Calculated properties

* NaLi2ScBr6 (C2): r2SCAN+rVV10 energy above hull 4 meV/atom, cohesive energy 3.58 eV/atom, density 3.56 g/cm³
* In2AlF9 (P321): r2SCAN energy above hull 27 meV/atom, cohesive energy 4.49 eV/atom, density 3.85 g/cm³
* GdICl2 (C2/m): r2SCAN+rVV10 energy above hull 46 meV/atom, cohesive energy 4.37 eV/atom, density 4.19 g/cm³, formation energy with spin-orbit coupling -2.273 eV/atom
* Rb2CaVF6 (Fm-3m): r2SCAN+U energy above hull 0.0 meV/atom, density 3.90 g/cm³
* C8H9N5O2S (P-1): r2SCAN+rVV10 energy above hull 288 meV/atom, cohesive energy 4.72 eV/atom, density 1.60 g/cm³
* C22H26Cl2N6Pd (P-1): r2SCAN+rVV10 energy above hull 235 meV/atom, cohesive energy 4.72 eV/atom, density 1.68 g/cm³
* CuAsP (P21/c): r2SCAN energy above hull 23 meV/atom, cohesive energy 3.46 eV/atom, density 5.27 g/cm³
* KSrF3 (Pmmn): r2SCAN energy above hull 65 meV/atom, cohesive energy 4.71 eV/atom, density 3.39 g/cm³
* C4H10Cl4O2W (Cc): r2SCAN+rVV10 energy above hull 163 meV/atom, cohesive energy 4.03 eV/atom, density 2.66 g/cm³, formation energy with spin-orbit coupling -0.530 eV/atom
* ordered Rb0.5K0.5NpCl4 (P-1): r2SCAN+rVV10 energy above hull 75 meV/atom, cohesive energy 4.25 eV/atom, density 4.14 g/cm³, formation energy with spin-orbit coupling -2.367 eV/atom
* AgNiGaF6 (P-31c): r2SCAN+U energy above hull 24 meV/atom, density 4.79 g/cm³
* RbCaNpBr6 (P-31c): r2SCAN+U energy above hull 24 meV/atom, density 3.83 g/cm³
* GaTeBr (Cmc21): r2SCAN+rVV10 energy above hull 0.0 meV/atom, cohesive energy 3.01 eV/atom, density 4.97 g/cm³, formation energy with spin-orbit coupling -0.665 eV/atom; vs experiment: GaTeBr (phase not stated): density 4.83 g/cm³
* BaAgInSe3 (P21/m): r2SCAN+rVV10 energy above hull 53 meV/atom, cohesive energy 3.81 eV/atom, density 6.21 g/cm³
* C10H13ClN4O3 (P-1): r2SCAN+rVV10 energy above hull 187 meV/atom, cohesive energy 4.74 eV/atom, density 1.67 g/cm³
* V3SeCl7 (Cm): r2SCAN+U+rVV10 energy above hull 63 meV/atom, density 3.20 g/cm³
* BaCaSn (P63mc): r2SCAN energy above hull 93 meV/atom, cohesive energy 3.19 eV/atom, density 4.36 g/cm³, formation energy with spin-orbit coupling -0.735 eV/atom
* CuSeO3 (P21/c): r2SCAN+rVV10 energy above hull 18 meV/atom, cohesive energy 3.89 eV/atom, density 4.73 g/cm³
* CaSeO4 (P21/c): r2SCAN energy above hull 31 meV/atom, cohesive energy 4.45 eV/atom, density 3.55 g/cm³; vs experiment: CaSeO4 (tetragonal, I41/a): density 3.93 g/cm³
* (NH4)2MoF6 (P-3m1): r2SCAN+U+rVV10 energy above hull 0.0 meV/atom, density 2.87 g/cm³
* TlLaSnBr6 (P-31c): r2SCAN+rVV10 energy above hull 81 meV/atom, cohesive energy 3.55 eV/atom, density 4.56 g/cm³, formation energy with spin-orbit coupling -1.422 eV/atom
* C16H11NO2 (P-1): r2SCAN+rVV10 energy above hull 211 meV/atom, cohesive energy 5.41 eV/atom, density 1.44 g/cm³
* Li3TmBi2Se6 (C2/m): r2SCAN (remark: 4f levels left out) energy above hull 6 meV/atom, density 6.30 g/cm³, formation energy with spin-orbit coupling -1.149 eV/atom
* C2H2AgN7O4 (P212121): r2SCAN+rVV10 energy above hull 803 meV/atom, cohesive energy 4.09 eV/atom, density 2.80 g/cm³